| Compound | Space group | Theory | Remark | Total magnetic moment [μB/formula unit] |
|---|---|---|---|---|
| InCo7 | Fm-3m, cubic | HSE | doubtful: the cell isn't fully relaxed; another spin order may be lower | 13.09 |
| Cu4NiCo | R-3m, rhombohedral | GGA-PBEsol | another spin order may be lower | 1.51 |
| Ta2NiBa3O9 | P-3m1, trigonal | WC | other calculations of this phase find no net moment | 2.00 |
| TiTaN | P21/m | r²SCAN | - | 0.00 |
| In3CuNd | I4mm, tetragonal | GGA-PBEsol | another spin order may be lower | 3.50 |
| Pt3PdCo4 | P-6m2, hexagonal | PBEsol+SOC | another spin order may be lower | 8.70 |
| ZrRh2Au | P4/mmm | r²SCAN | the magnetic order is undecided | 0.4 |
| Ni3LuSrSi5 | Ima2, orthorhombic | GGA-PBE | - | 0.00 |
| BeFe3Cr3Ge2 | P-62m, hexagonal | r²SCAN | - | 0.00 |
| Ir3Rh2Nb3 | Immm, orthorhombic | r²SCAN | - | 0.00 |
| Hg5ZrMg3 | R3m, rhombohedral | r2SCAN+rVV10 | - | 0.00 |
| MnCaO3 | Pnma, orthorhombic | r²SCAN | - | 0.00 |
| NiSr2BaSi2O8 | P-3m1, trigonal | PBEsol+U+SOC | another spin order may be lower | 1.99 |
| Ta2PbTe4 | R-3m, rhombohedral | r2SCAN+rVV10 | - | 0.00 |
| MgGeN2 | Pmc21, orthorhombic | r2SCAN+rVV10 | - | 0.00 |
| Ni6IrPd | P4/mmm | r²SCAN | - | 6.10 |
| TaLiN2 | P63/mmc, hexagonal | r2SCAN+rVV10 | - | 0.00 |
| SnThBr6 | P42/m, tetragonal | r2SCAN+rVV10 | - | 0.00 |
| K3Cu2FeO4 | P42/n | r²SCAN | - | 0.00 |
| VZrGe | I4/mmm, tetragonal | r²SCAN | - | 0.00 |
| Sn2CaAs2 | R-3m, rhombohedral | rev-vdW-DF2 | - | 0.00 |
| ScLuRb2O4 | Pmma, orthorhombic | r2SCAN+rVV10 | - | 0.00 |
| beta-FeB | Pnma | GGA-PBE | - | 1.15 |
| CsTaS3 | Pnma | r2SCAN+rVV10 | - | 0.00 |
| YSr4CsAs4 | P21/m, monoclinic | r²SCAN | - | 0.00 |
| NiP2SnSe6 | C2, monoclinic | LDA | another spin order may be lower | 1.56 |
| TaLi3S4 | P-43m, cubic | r²SCAN | - | 0.00 |
| CaV2O4 | Pnma | r²SCAN | other calculations of this phase find no net moment | 4.00 |
| LuVRh2SbAs | P-4m2 | r²SCAN | - | 0.00 |
| MgSc3Mn2 | P4/mmm | WC | another spin order may be lower | 3.05 |
| Ti3CrC4 | R-3m | r²SCAN | other calculations of this phase find no net moment | 1.54 |
| CoBiLi2O4 | Cm, monoclinic | r²SCAN | - | 0.00 |